{"compound": "La3AlO6", "space_group": "Cmc21", "method": "r²SCANh", "magnetic moment [μB/formula unit]": 0.00}
{"compound": "tetragonal Al4CeIrSi2", "space_group": "P4/mmm, #123", "method": "GGA-PBEsol", "magnetic moment [μB/formula unit]": 0.16}
{"compound": "tetragonal BaCeMn2O6", "space_group": "P4/mmm, #123", "method": "LDA+U+SOC", "remark": "another spin order may be lower", "magnetic moment [μB/formula unit]": 6.86}
{"compound": "hexagonal CoMgMn3O8", "space_group": "P63mc, #186", "method": "r2SCAN meta-GGA", "remark": "not the ground state", "magnetic moment [μB/formula unit]": 12.00}
{"compound": "tetragonal CuNiPt2", "space_group": "P4/mmm, #123", "method": "r2SCAN meta-GGA", "magnetic moment [μB/formula unit]": 1.37}
{"compound": "ZnTeF6", "space_group": "R-3", "method": "r²SCAN+rVV10", "magnetic moment [μB/formula unit]": 0.00}
{"compound": "tetragonal Fe7Ga", "space_group": "I4/mmm, #139", "method": "rMS-RPBEl", "magnetic moment [μB/formula unit]": 16.67}
{"compound": "orthorhombic MgO4Sc2", "space_group": "Imma, #74", "method": "r²SCAN+rVV10", "magnetic moment [μB/formula unit]": 0.00}
{"compound": "KFeO2", "space_group": "Cc", "method": "r2SCAN meta-GGA", "magnetic moment [μB/formula unit]": 0.00}
{"compound": "hexagonal Mg2O8Ti3", "space_group": "P63mc, #186", "method": "r²SCAN+rVV10", "magnetic moment [μB/formula unit]": 0.00}
{"compound": "monoclinic Cl6CuPd", "space_group": "C2/m, #12", "method": "r²SCAN+U+rVV10", "magnetic moment [μB/formula unit]": 0.00}
{"compound": "BaPd2As2", "space_group": "C2/m", "method": "r²SCAN+rVV10", "magnetic moment [μB/formula unit]": 0.00}
{"compound": "monoclinic MnO6Sr2Ta", "space_group": "P21/c, #14", "method": "r²SCAN+U", "magnetic moment [μB/formula unit]": 0.00}
{"compound": "tetragonal Au4O5W", "space_group": "I-4, #82", "method": "r²SCAN+U", "magnetic moment [μB/formula unit]": 0.00}
{"compound": "tetragonal Cu2LaO4", "space_group": "I41/a, #88", "method": "GGA-PBEsol", "remark": "other calculations of this phase find no net moment", "magnetic moment [μB/formula unit]": 0.81}
{"compound": "TaNbB2", "space_group": "Pmn21", "method": "r2SCAN meta-GGA", "magnetic moment [μB/formula unit]": 0.00}